Computed values

monoclinic In4TeS (space group C2/m), 2 + 2 superlattice | PBEsol | mean bond length at the Te site for 6-fold coordination: 3.073 angstrom | mean bond length at the S site for 6-fold coordination: 2.849 angstrom